Calculated properties

Crystal, Symmetry, Functional, Result
tetragonal Mg2Au9Zn, P4/mmm, DFT-r2SCAN, energy above hull 23 meV/atom; cohesive energy 3.27 eV/atom; states at Fermi level 0.30 per eV per atom; unenhanced Sommerfeld coefficient 8.4 mJ/(mol K²); density 15.27 g/cm³; formation energy with spin-orbit coupling -0.307 eV/atom
triclinic Ni2PdSe4, P-1, DFT-r2SCAN, energy above hull 39 meV/atom; cohesive energy 3.69 eV/atom; states at Fermi level 0.54 per eV per atom; unenhanced Sommerfeld coefficient 8.96 mJ/(mol K²); density 6.98 g/cm³
MnCu4Zn15, P4/mmm, DFT-r2SCAN, energy above hull 33 meV/atom; cohesive energy 2.10 eV/atom; states at Fermi level 0.23 per eV per atom; unenhanced Sommerfeld coefficient 11.0 mJ/(mol K²); density 8.08 g/cm³
PtCu2Au6, C2/m, DFT-r2SCAN, energy above hull 48 meV/atom; cohesive energy 3.79 eV/atom; states at Fermi level 0.31 per eV per atom; unenhanced Sommerfeld coefficient 6.57 mJ/(mol K²); density 17.39 g/cm³; formation energy with spin-orbit coupling -0.018 eV/atom